{"compound": "Co3Mg2Sb", "space_group": "R-3m, No. 166", "method": "r²SCAN", "mean Bader basin volume (Mg) [Å³]": 6.0, "mean Bader basin volume (Co) [Å³]": 18.0, "mean Bader basin volume (Sb) [Å³]": 26.1}
{"compound": "ZnPd12Hf3", "space_group": "P4/mmm, No. 123", "method": "r²SCAN", "mean Bader basin volume (Hf) [Å³]": 12.3, "mean Bader basin volume (Pd) [Å³]": 16.6, "mean Bader basin volume (Zn) [Å³]": 11.8}
{"compound": "PdRb2P2", "space_group": "Cmcm, No. 63", "method": "r2SCAN+rVV10", "mean Bader basin volume (Rb) [Å³]": 28.7, "mean Bader basin volume (Pd) [Å³]": 21.4, "mean Bader basin volume (P) [Å³]": 31.0}
{"compound": "K2HfTiO5", "space_group": "Cmc21", "method": "r²SCAN", "mean Bader basin volume (K) [Å³]": 19.0, "mean Bader basin volume (Hf) [Å³]": 10.6, "mean Bader basin volume (Ti) [Å³]": 7.7, "mean Bader basin volume (O) [Å³]": 16.0}
{"compound": "LiSn2SeS3", "space_group": "R-3m", "method": "r²SCAN", "mean Bader basin volume (Li) [Å³]": 3.8, "mean Bader basin volume (Sn) [Å³]": 16.8, "mean Bader basin volume (Se) [Å³]": 35.1, "mean Bader basin volume (S) [Å³]": 30.4}
{"compound": "C14H18BrNO3S", "space_group": "P-1, No. 2", "method": "r2SCAN+rVV10", "mean Bader basin volume (C) [Å³]": 9.2, "mean Bader basin volume (H) [Å³]": 6.5, "mean Bader basin volume (O) [Å³]": 16.8, "mean Bader basin volume (N) [Å³]": 10.8, "mean Bader basin volume (S) [Å³]": 6.0, "mean Bader basin volume (Br) [Å³]": 34.5}
{"compound": "Mo2VS4", "space_group": "C2/c, No. 15", "method": "r²SCAN", "mean Bader basin volume (V) [Å³]": 10.6, "mean Bader basin volume (Mo) [Å³]": 12.8, "mean Bader basin volume (S) [Å³]": 20.0}
{"compound": "SnGaIn3", "space_group": "P2_1/m, No. 11", "method": "r²SCAN", "mean Bader basin volume (In) [Å³]": 25.5, "mean Bader basin volume (Ga) [Å³]": 22.1, "mean Bader basin volume (Sn) [Å³]": 28.3}
{"compound": "NiTa2Te7", "space_group": "C2/m, No. 12", "method": "r2SCAN+rVV10", "mean Bader basin volume (Ni) [Å³]": 12.8, "mean Bader basin volume (Ta) [Å³]": 15.1, "mean Bader basin volume (Te) [Å³]": 32.4}
{"compound": "Pt2PdZnO6", "space_group": "Cmmm, No. 65", "method": "r²SCAN", "mean Bader basin volume (Zn) [Å³]": 9.6, "mean Bader basin volume (Pd) [Å³]": 15.3, "mean Bader basin volume (Pt) [Å³]": 13.0, "mean Bader basin volume (O) [Å³]": 10.1}
{"compound": "UKSi2O7", "space_group": "P4/mbm, No. 127", "method": "r2SCAN+U", "mean Bader basin volume (K) [Å³]": 20.7, "mean Bader basin volume (U) [Å³]": 15.6, "mean Bader basin volume (Si) [Å³]": 2.8, "mean Bader basin volume (O) [Å³]": 18.0}
{"compound": "MgBiIO6", "space_group": "P312, No. 149", "method": "r²SCAN", "mean Bader basin volume (Bi) [Å³]": 17.9, "mean Bader basin volume (Mg) [Å³]": 4.5, "mean Bader basin volume (I) [Å³]": 8.4, "mean Bader basin volume (O) [Å³]": 14.3}
{"compound": "RbP3O8", "space_group": "P-3, No. 147", "method": "r²SCAN", "mean Bader basin volume (Rb) [Å³]": 27.1, "mean Bader basin volume (P) [Å³]": 2.7, "mean Bader basin volume (O) [Å³]": 14.5}
{"compound": "LiN3O4·2H2O", "space_group": "C2/c, No. 15", "method": "r2SCAN+rVV10", "mean Bader basin volume (Li) [Å³]": 3.0, "mean Bader basin volume (N) [Å³]": 7.5, "mean Bader basin volume (H) [Å³]": 2.0, "mean Bader basin volume (O) [Å³]": 15.9}
{"compound": "Cu2Pd8Ti", "space_group": "C2/m, No. 12", "method": "r²SCAN", "mean Bader basin volume (Ti) [Å³]": 9.3, "mean Bader basin volume (Pd) [Å³]": 15.7, "mean Bader basin volume (Cu) [Å³]": 11.5}
{"compound": "BiLa6O12", "space_group": "R-3, No. 148", "method": "r²SCAN", "mean Bader basin volume (La) [Å³]": 18.9, "mean Bader basin volume (Bi) [Å³]": 13.4, "mean Bader basin volume (O) [Å³]": 15.6}